Computed values

## Ca₆Ti₃Ta₅N₁₄ (#10), wavelength: 555, thickness: 200
DFT (r2SCAN) results
polarization-dependent reflectance difference (555 nm): 12 points